| Crystal | Symmetry | System | Method | Result |
|---|---|---|---|---|
| La2Rh5Ga4 | Fmmm | - | r²SCAN | absolute value of eQV_zz/h at the gallium nucleus 40.4 MHz; frequency of the uppermost Ga NQR line 21.3 MHz |
| Ti4Mn2O | Fd-3m | - | r²SCAN | ΔE_f -0.92 eV/atom |
| SrAl3(BO3)4 | R32 | - | r²SCAN | B_0 178 GPa |
| Cs6ZnCoO5 | Cm | - | HSE | maximum magnitude of the atomic-sphere moment μ(Co) 2.40 μ_B; maximum magnitude of the atomic-sphere moment μ(O) 0.16 μ_B |
| DyB2C2 | P4/mbm | (001) surface, ending in Dy over B2C2 and, on the other side, ending in B2C2 over Dy | r²SCAN | surface energy averaged over both terminations 1.86 J/m²; mean direction-averaged surface stress (tensile positive) 1.7 N/m |
| C18H24N6NiS4 | C2 | - | r2SCAN+rVV10 | formation energy relative to the convex hull 217 meV per atom; cohesive energy per atom 4.58 eV/atom; crystal density 1.61 g/cm3 |
| Ta7Nb2Pd | P-1 | - | r²SCAN | electric field gradient V_zz at Nb -0.96 ×10²¹ V/m²; η of the EFG at Nb 0.54; absolute value of eQV_zz/h at the niobium nucleus 7.45 MHz; frequency of the uppermost Nb NQR line 1.21 MHz; electric field gradient V_zz at Pd 1.97 ×10²¹ V/m²; η of the EFG at Pd 0.93 |
| Y4Ga4O11 | P1 | - | HSE | computed band-gap energy 2.80 eV |